{"compound": "Ag5AuCd4", "space_group": "P-1", "method": "r²SCAN with the coupling to phonons", "Sommerfeld coefficient γ in r2SCAN [mJ/(mol K²)]": 8.21}
{"compound": "Zr₂CO", "space_group": "C2/c, #15", "method": "r²SCAN with the coupling to phonons", "Sommerfeld coefficient γ in r2SCAN [mJ/(mol K²)]": 4.12}